Computed values

Within PW91, hexagonal NaPt$_{3}$Al (P6/mmm, hexagonal) is found to have a cell volume V (Z = 2) of 176.6 Å³ and a volume per atom of 17.66 Å³. orthorhombic Hg$_{4}$SeTe$_{3}$ (Amm2, orthorhombic) was studied in DFT (PBEsol), where its cell volume V equals 528.9 Å³, its number of formula units Z equals 2 and its volume per atom equals 33.05 Å³. Within vdW-DF3-opt1, orthorhombic Ru$_{3}$Pt (Imm2, orthorhombic) is found to have a cell volume V of 111.1 Å³ and a number of formula units Z of 2. Within r2SCAN-L, hexagonal TiPdGe (P-62m, hexagonal) is found to have a cell volume V of 141.7 Å³ and a number of atoms in the cell of 9. Within WC, hexagonal MoRu$_{2}$Ni (P-6m2, hexagonal) is found to have a cell volume V (Z = 1) of 53.26 Å³. trigonal As$_{2}$Te (P-3m1, trigonal) was studied in optB86b-vdW, where its cell volume V (9 atoms) equals 223.8 Å³ and its volume per atom equals 24.87 Å³. Within DFT (PBEsol), hexagonal KAg$_{4}$In$_{6}$ (P-6m2, hexagonal) is found to have a cell volume V of 255.1 Å³ and a number of formula units Z of 1. MgAlGaSe2Te2 (C2) was studied in r2SCAN meta-GGA, where its cell volume V (14 atoms) equals 408.1 Å³. Within r2SCAN meta-GGA, Ag2Zn8Ga (C2/m) is found to have a cell volume V (Z = 2) of 332.0 Å³. zincblende boron phosphide (F-43m, cubic) was studied in SCAN, where its cell volume V equals 92.94 Å³ and its number of formula units Z equals 4. Within r2SCAN meta-GGA, SrMg12 (I4/mmm) is found to have a cell volume V of 647.4 Å³ and a number of atoms in the cell of 26. orthorhombic RbLu$_{2}$F$_{7}$ (Cccm, orthorhombic) was studied in r2SCAN meta-GGA, where its cell volume V (Z = 4) equals 659.2 Å³. Within HSE06 hybrid DFT, rhombohedral FePd$_{3}$ (R-3m, rhombohedral) is found to have a cell volume V (hexagonal axes) of 173.9 Å³ and a number of atoms in the cell of 12. Within DFT-LDA, AlBNSb (P3m1) is found to have a cell volume V (4 atoms) of 56.41 Å³. Within DFT (PBEsol), CoPt3Pd8Ni4 (R3m) is found to have a cell volume V (hexagonal axes) of 648.7 Å³ and a number of atoms in the cell of 48. hexagonal Nb$_{5}$CuSn$_{3}$ (P6$_{3}$/mcm, hexagonal) was studied in r2SCAN+rVV10, where its cell volume V equals 327.2 Å³, its number of atoms in the cell equals 18 and its volume per atom equals 18.18 Å³.